Computed values

Calculations on orthorhombic Ga2NiSr (No. 63) with r2SCAN yield a unit cell volume (16 atoms) of 325.6 Å³ and a volume per atom of 20.35 Å³.

With r2SCAN+rVV10, we obtain for monoclinic In2STe (No. 6) a unit cell volume of 248.8 Å³ and a number of formula units Z of 2.

With PBE+D3(BJ), we obtain for triclinic Nb5S8Se8W3 (No. 1) a unit cell volume (Z = 1) of 469.4 Å³.

Calculations on tetragonal Ag5V2 (No. 139) with MACE-MPA-0 (machine-learned potential) (remark: doubtful: it relaxed to a cell whose proportions differ from the given one's by over 8%) yield a unit cell volume of 233.8 Å³, a number of atoms in the cell of 14 and a volume per atom of 16.70 Å³.

Calculations on cubic Ba2O6TiZr (No. 225) with optB88-vdW yield a unit cell volume (40 atoms) of 557.3 Å³.

With optPBE-vdW, we obtain for Ti4RuAg (P4/mmm) a unit cell volume (6 atoms) of 98.97 Å³.

With PBEsol, we obtain for orthorhombic FeMnNi3Pd3 (No. 38) a unit cell volume (Z = 2) of 200.4 Å³ and a volume per atom of 12.53 Å³.

Calculations on Rb2CF6 (P-421m) with r2SCAN yield a unit cell volume of 313.4 Å³ and a number of atoms in the cell of 18.

Calculations on hexagonal CTi (No. 186) with CHGNet 0.3.0 (machine-learned potential) yield a unit cell volume of 96.06 Å³ and a number of formula units Z of 4.

Calculations on monoclinic Pd4Pt4Zr (No. 8) with r2SCAN yield a unit cell volume of 279.8 Å³, a number of atoms in the cell of 18 and a volume per atom of 15.55 Å³.

With PBE, we obtain for tetragonal Al2GaP3 (No. 119) a unit cell volume of 252.6 Å³, a number of atoms in the cell of 12 and a volume per atom of 21.05 Å³.

With PET-OMat-S (machine-learned potential), we obtain for Ta5Ni (C2/m) a unit cell volume of 205.4 Å³, a number of formula units Z of 2 and a volume per atom of 17.12 Å³.